Calculated properties

formula; space group; method; unit cell volume [Å³]; number of atoms in the cell
Pd5ZnI; P4/mmm; DFT (PBEsol); 117.1; 7